DFT results

Within PBEsol, SrCuGe₃ (I4mm) is found to have a logarithmic average phonon frequency ω_log of 13.1 meV, a λL (clean limit) of 44 nm, a coherence length ξ of the defect-free superconductor of 5918 nm and an electron–phonon coupling constant times mean square phonon energy of 97 meV². Within PBEsol, CaLaHg₄ (P6/mmm) is found to have a logarithmic average phonon frequency ω_log of 5.6 meV, a λL (clean limit) of 59 nm, a coherence length ξ of the defect-free superconductor of 737 nm and an electron–phonon coupling constant times mean square phonon energy of 36 meV².